First-principles data

When rock-salt InAs [Fm-3m, no. 225] is calculated with vdW-DF3-opt2, the unit cell volume (8 atoms) is 186.6 Å³ and the volume per atom is 23.32 Å³.

When Ag2Bi6Te5S5 [Pm] is calculated with GGA-PBE, the unit-cell volume is 541.8 Å³ and the number of formula units Z is 1.

When tetragonal GeV2O6 [P4_2/mnm, no. 136] is calculated with HSE06, the unit-cell volume (18 atoms) is 171.5 Å³.

We ran GGA-PBEsol on hexagonal TiMoN2 [P-6m2, no. 187] and found that its unit cell volume (Z = 1) is 38.57 Å³.

We ran GGA-PBEsol on tetragonal BaPtSi3 [I4mm, no. 107] and found that its unit cell volume is 191.7 Å³ and its number of formula units Z is 2.

When MgCd2ZnTe4 [P-42m] is calculated with HSEsol, the unit cell volume is 257.0 Å³ and the number of atoms in the cell is 8.

When triclinic C12H11NO4 [P-1, no. 2] is calculated with r²SCAN+rVV10, the unit-cell volume is 508.5 Å³, the number of formula units Z is 2 and the volume per atom is 9.080 Å³.

We ran r²SCAN on monoclinic Mg2Al2CdS6 [C2/m, no. 12] and found that its unit cell volume is 406.9 Å³ and its number of formula units Z is 2.